Computed values

* InAl₃As₂P₂ (Pm): DFT (r2SCAN) hole effective mass (harmonic mean over directions) 0.295 m_0
* hexagonal SrNiO₃ (P6₃/mmc), -3% strain applied along the [11̄00] axis: r²SCAN+rVV10 (remark: doubtful) hole effective mass (harmonic mean over directions) 3.928 m_0